DFT results

γ-tungsten trioxide, point defect H_i, under the most favorable growth conditions for the defect
functional: r2SCAN with HSE06 band edges
defect formation energy E^f for a mid-gap Fermi level: -1.00 eV

olivine-type Ca2SiSe4, point defect H_i, under the most favorable growth conditions for the defect
functional: r2SCAN+rVV10 with HSE06 band edges
defect formation energy E^f for a mid-gap Fermi level: 1.85 eV